At the r2SCAN with HSE06 band edges level, a substitutional germanium impurity at the phosphorus site in MgP4 (space group P2_1/c, no. 14) (Wyckoff position 4e (0.4, 0.61, 0.1), at the chemical potential limit most favorable to the defect) shows a formation energy (EF = Eg/2) of 0.69 eV.

At the r2SCAN with HSE06 band edges level, a substitutional nitrogen impurity at the sulfur site in Cu2InGaS4 (space group I-4, no. 82) (in the growth limit that most favours this defect) shows a formation energy (EF = Eg/2) of 2.17 eV.

At the r2SCAN with HSE06 band edges level, a substitutional fluorine impurity at the sulfur site in RbLiHfS3 (space group Cmcm, no. 63) (4c site (0, 0.95, 0.25), most favorable growth conditions for this defect) (remark: further charges may be stable) shows a formation energy (EF = Eg/2) of -0.18 eV.

At the r2SCAN+rVV10 with HSE06 band edges level, a substitutional fluorine impurity at the tellurium site in BiSbTe3 (space group P2/m, no. 10) (Wyckoff position 1e (0.5, 0.5, 0), at the chemical potential limit most favorable to the defect) shows a formation energy (EF = Eg/2) of 1.25 eV.

At the r2SCAN with HSE06 band edges level, a calcium self-interstitial in fluorite CaF2 (in the growth limit that most favours this defect) shows a formation energy (EF = Eg/2) of -1.78 eV.

At the r2SCAN+rVV10 with HSE06 band edges level, a substitutional oxygen impurity at the arsenic site in K2GeAs2 (space group Ibam, no. 72) (in the growth limit that most favours this defect) (remark: further charges may be stable) shows a formation energy (EF = Eg/2) of 1.27 eV.

At the r2SCAN with HSE06 band edges level, a substitutional nitrogen impurity at the oxygen site in ilmenite-type MgTiO3 (in the growth limit that most favours this defect) shows a formation energy (EF = Eg/2) of 2.30 eV.

At the r2SCAN with HSE06 band edges level, N on O's site in MgCdO2 (space group Cm) (site 2a at 0.31 0 0.46, in the growth that favours it most) shows a formation energy (EF = Eg/2) of 3.33 eV.

According to r2SCAN with HSE06 band edges, a selenium vacancy in Dy3CuGeSe7 (space group P6_3, no. 173) (6c site (0.09, 0.57, 0.75), most favorable growth conditions for this defect) (remark: further charges may be stable) has a formation energy (EF = Eg/2) of 1.31 eV.

According to r2SCAN+rVV10 with HSE06 band edges, a bromine vacancy in Cs2RbGe2Br7 (space group C2/m, no. 12) (Wyckoff position 2b (0, 0.5, 0), chemical potentials fixed by the host's decomposition products) (remark: further charges may be stable) has a formation energy (EF = Eg/2) of 1.16 eV.

According to r2SCAN+rVV10 with HSE06 band edges, a tellurium vacancy in Bi3InTe6 (space group R3m, no. 160) (Wyckoff position 3a at (0, 0, 0.2), chemical potentials most favourable to the defect) (remark: further charges may be stable) has a formation energy (EF = Eg/2) of 0.97 eV.

At the r2SCAN with HSE06 band edges level, a sulfur self-interstitial in AgCuAl2S4 (space group I-42m, no. 121) (in the growth limit that most favours this defect) shows a formation energy (EF = Eg/2) of 1.82 eV.